Simulation summary

rhombohedral Zr8W16O63Se [R3, rhombohedral] was studied in DFT-r2SCAN, where its energy of formation equals -2.62 eV per atom.

KBaB5O9 [P21/c] was studied in DFT-r2SCAN, where its energy of formation equals -2.74 eV per atom.

rhombohedral Tm4S3 [R-3m, rhombohedral] was studied in DFT-PBEsol, where its energy of formation equals -1.76 eV per atom.

tetragonal Sn3Bi [P4/mmm, tetragonal] was studied in r²SCAN+rVV10, where its energy of formation equals 0.10 eV per atom.

Within r²SCAN+rVV10, CsCuPaS4 [P21/m] is found to have an energy of formation of -1.38 eV per atom.

triclinic C10H8Br2F2Sb2Pt [P-1, triclinic] was studied in rVV10, where its energy of formation equals -0.09 eV per atom.

Sr2Sc2O5 [C2/m] was studied in DFT-HSE06, where its energy of formation equals -3.26 eV per atom.

W2V3C5 [P-6m2] was studied in DFT (LDA), where its energy of formation equals -0.17 eV per atom.